{"compound": "monoclinic Al2PSb", "space_group": "C2/m, monoclinic", "system": "in the Ga2PSb lattice", "method": "PET-OMat-S (machine-learned potential)", "min. optical phonon freq. at Γ (imag. as negative) [cm^-1]": 83.87}
{"compound": "triclinic Ca2NiSbO6", "space_group": "P-1, triclinic", "method": "r2SCAN+U", "remark": "the magnetic order is undecided", "maximum local moment m_max [Bohr magnetons]": 1.10, "magnetic polarization J [T]": 0.10, "energy of the lowest non-ferromagnetic order relative to the ferromagnetic state [meV per magnetic atom]": 1}
{"compound": "interface between cobalt(0001) and tungsten trioxide (001)", "method": "r2SCAN+rVV10", "remark": "this method failed a lab check: a work of adhesion's change between two substrates", "interfacial cleavage energy [J m⁻²]": 1.01, "work of adhesion (lesser of the work of separation and twice the metal surface energy) [J m⁻²]": 1.01, "Young contact angle θ_Y [°]": 127}
{"compound": "triclinic C9H18N2O2", "space_group": "P-1, triclinic", "method": "r2SCAN+rVV10", "average net Bader charge per C atom [e]": 0.43, "average net Bader charge per H atom [e]": 0.07, "average net Bader charge per O atom [e]": -1.26, "average net Bader charge per N atom [e]": -1.33}
{"compound": "hexagonal Y10Ga3As3", "space_group": "P-62m, hexagonal", "method": "r²SCAN", "ħω_p [eV]": 1.39, "root mean square (RMS) electron velocity on the Fermi surface [×10⁵ m/s]": 2.15, "figure of merit ρ_0λ [×10⁻¹⁶ Ω m²]": 60.7, "min. plasma freq. [eV]": 1.17, "Drude plasma energy (maximum over directions) [eV]": 1.49, "resistivity–mean free path product along the best axis [×10⁻¹⁶ Ω m²]": 58.6}
{"compound": "monoclinic K2Sc2NpSe6", "space_group": "C2/m, monoclinic", "method": "r2SCAN+rVV10 shifted to the HSE06 gap", "calculated excess of the optical onset over the energy gap [eV]": 0.31, "direct absorption onset at α = 10 μm⁻¹ [eV]": 3.10, "direct optical absorption coefficient α at λ = 589 nm [per μm]": 0.00, "theoretical maximum power conversion efficiency of a 0.5 μm thick solar cell from direct absorption [%]": 10.7}
{"compound": "orthorhombic Er2Pt", "space_group": "Pnma, orthorhombic", "method": "r²SCAN", "ħω_p [eV]": 2.57, "root mean square (RMS) electron velocity on the Fermi surface [×10⁵ m/s]": 2.67, "figure of merit ρ_0λ [×10⁻¹⁶ Ω m²]": 21.4, "min. plasma freq. [eV]": 1.83, "Drude plasma energy (maximum over directions) [eV]": 3.15, "resistivity–mean free path product along the best axis [×10⁻¹⁶ Ω m²]": 14.2}
{"compound": "triclinic CdIn10GeTe13Se5", "space_group": "P1, triclinic", "method": "r2SCAN+rVV10", "calculated E_g [eV]": 0.69}
{"compound": "monoclinic Cu2CdSiSe2S2", "space_group": "C2, monoclinic", "method": "r²SCAN", "remark": "signs depend on the cell's orientation", "e14 component of the piezoelectric stress tensor [C/m2]": -0.03, "e16 component of the piezoelectric stress tensor [C/m2]": 0.16, "e21 component of the piezoelectric stress tensor [C/m2]": 0.22, "e22 component of the piezoelectric stress tensor [C/m2]": 0.04, "e23 component of the piezoelectric stress tensor [C/m2]": -0.18, "e25 component of the piezoelectric stress tensor [C/m2]": -0.12}
{"compound": "monoclinic Tl3CrU2S6", "space_group": "C2/m, monoclinic", "method": "HSE06", "calculated minimum direct band gap [eV]": 0.44}
{"compound": "tetragonal Y2TaNbSi2", "space_group": "P-4m2, tetragonal", "method": "PET-MAD-S 1.6 (machine-learned potential)", "remark": "without LO-TO splitting", "ω_max(Γ) [cm^-1]": 291}
{"compound": "BaPdPtSn2", "space_group": "P4/nmm", "method": "r²SCAN", "worst-axis ρ_0λ [×10⁻¹⁶ Ω m²]": 38.3}
{"compound": "RhPoBr", "system": "neutral point defect V_Rh in a sheet, 36 atoms per supercell, pure elements as reference", "method": "r²SCAN", "formation energy [eV]": 1.60}
{"compound": "rhombohedral Sr3Lu4O9", "space_group": "R3, rhombohedral", "method": "GW (G₀W₀@r2SCAN)", "quasiparticle weight at the valence band maximum": 0.77, "QP weight at the CBM": 0.85}
{"compound": "hexagonal Mg2PtSn", "space_group": "P63/mmc, hexagonal", "method": "HSE06", "calculated E_g [eV]": 0.00}
{"compound": "tetragonal SrRh2GaSi", "space_group": "P4/nmm, tetragonal", "method": "r²SCAN", "incompressibility [GPa]": 124}
{"compound": "hexagonal BaGa4O7", "space_group": "P63/m, hexagonal", "method": "r²SCAN", "ω_max [cm^-1]": 819, "first moment of the normalized phonon density of states [cm^-1]": 359, "Debye temperature from the mean phonon frequency [K]": 688, "widest gap in the phonon density of states [cm^-1]": 69, "zero-point vibrational energy [meV per atom]": 66.7, "specific heat c_v at 298 K [J g⁻¹ K⁻¹]": 0.432}
{"compound": "HfMo5", "space_group": "P4/mmm", "method": "r²SCAN", "DOS within ~0.2 eV of E_F [states/eV per atom]": 0.500, "Hill shear modulus [GPa]": 105.6, "isotropic Young's modulus in the Voigt–Reuss–Hill (VRH) scheme [GPa]": 274.7, "stiffness matrix element C11 [GPa]": 425.1, "stiffness matrix element C12 [GPa]": 140.4, "stiffness matrix element C13 [GPa]": 141.1}
{"compound": "triclinic C18H14O2S2", "space_group": "P-1, triclinic", "method": "r2SCANh", "calculated lowest direct band-gap energy E_dir [eV]": 1.879}
{"compound": "Ti3Ni2Pt2As4", "space_group": "Pm", "method": "HSE06", "calculated E_g [eV]": 0.00}
{"compound": "B19 AuCd", "method": "PET-MAD-S 1.6 (machine-learned potential)", "ΔE_f [eV atom⁻¹]": -0.21, "measured": "AuCd (phase not stated): formation enthalpy = -0.201 eV/atom (298.15 K)"}
{"compound": "alpha-gadolinium molybdate", "method": "Boltzmann equation in the hybrid HSE06", "relative coherence contribution to the lattice thermal conductivity at 300 K (HSE06) [%]": 24.45, "mean relative phonon linewidth at 300 K (HSE06) [%]": 3.2}
{"compound": "Ba2Ca(PO4)2", "space_group": "C2/m", "method": "derived from AFQMC on cohesion (with the RPA's size correction)", "electron correlation contribution to the cohesive energy [eV atom⁻¹]": 1.94}
{"compound": "DyAlO3", "space_group": "Pnma", "method": "r²SCAN", "average phonon frequency of the Dy atoms [cm^-1]": 140, "average phonon frequency of the Al atoms [cm^-1]": 434, "average phonon frequency of the O atoms [cm^-1]": 476}
{"compound": "triclinic C10H8MnN14", "space_group": "P-1, triclinic", "method": "r2SCAN+rVV10", "Pugh's ratio B/G": 2.57, "longitudinal wave speed c_L [km s⁻¹]": 3.62, "shear sound velocity [km s⁻¹]": 1.83, "average acoustic velocity [km s⁻¹]": 2.06, "Debye temperature [K]": 275, "minimum lattice thermal conductivity κ_min [W m-1 K-1]": 0.82}
{"compound": "wurtzite zinc monoxide", "system": "nearest-neighbor H_i–Al_Zn pair", "method": "HSE06", "remark": "at or just beyond a band edge in HSE06", "transition level ε(0/2+) measured from the VBM [eV]": 2.70, "transition level ε(0/2+) measured down from the CBM [eV]": -0.17}
{"compound": "hexagonal MgGe2", "space_group": "P6/mmm, hexagonal", "method": "HSE06", "remark": "doubtful: it relaxed to a cell whose proportions differ from the given one's by over 8%", "ΔE_f [eV atom⁻¹]": 0.12}
{"compound": "monoclinic CsTi3Si2O(PO4)6", "space_group": "C2/c, monoclinic", "method": "r2SCAN+U", "E_above_hull [meV per atom]": 0.0, "theoretical density [g cm⁻³]": 2.95}
{"compound": "trigonal AgCuAl", "space_group": "P-3m1, trigonal", "system": "in the PtCuAl lattice", "method": "r2SCAN+SOC", "calculated E_g [eV]": 0.00}
{"compound": "Ba2Zn4In3Ge", "space_group": "P-4m2", "method": "r²SCAN", "unscreened free-carrier plasma energy ħω_p [eV]": 4.42, "minimum Drude plasma frequency over polarization directions [eV]": 3.00, "lowest-energy plasmon [eV]": 10.78, "Q_LSP (−ε′/ε″) at 633 nm": 0.23, "solar absorptivity of the opaque material [%]": 38, "visible transmittance T_vis at a film thickness of 10 nm [%]": 28}
{"compound": "orthorhombic NiRh4Bi5", "space_group": "Cmcm, orthorhombic", "method": "r2SCAN+rVV10", "theoretical density [g cm⁻³]": 12.85, "energy above the lowest-energy combination of other phases [meV per atom]": 139, "E_coh per atom [eV atom⁻¹]": 4.15, "DOS(E_F) [per eV per atom]": 0.57}
{"compound": "VMoSi2", "space_group": "Pmm2", "system": "on the lattice of TiMoSi2", "method": "PBEsol", "intrinsic resistivity at 300 K [uOhm cm]": 20.9}